Simulation summary

Compound  Space group  Method  Result
Al1 As4 Ga3  P-4m2  N12  unit cell volume 179.7 Å³; number of atoms in the cell 8
Hf1 N2 Ra1  Pbca  r2SCAN  unit cell volume 1283 Å³; number of formula units Z 16
Fe3 Ge1  Pm-3n  HSE06  unit cell volume 102.1 Å³; number of formula units Z 2
Sr2IrTaO6  C2/m  r2SCAN  unit cell volume (Z = 2) 252.6 Å³
Ga1 Pt1 Rh3 Si3  R3  PBE  unit cell volume (hexagonal axes, 24 atoms) 330.5 Å³
B2 C2 Mg1  Cmce  r2SCAN  unit cell volume (80 atoms) 760.8 Å³
LaBO3  Pnma  r2SCAN  unit cell volume 248.0 Å³; number of formula units Z 4
Ag1 Au7 Zn2  I4/mmm  r2SCAN  unit cell volume 362.0 Å³; number of formula units Z 2